Calculated properties

La₄FeAl [No. 2] by r2SCAN meta-GGA → Bader partial charge averaged over La sites 0.72 e, Bader partial charge averaged over Fe sites -1.27 e, Bader partial charge averaged over Al sites -1.60 e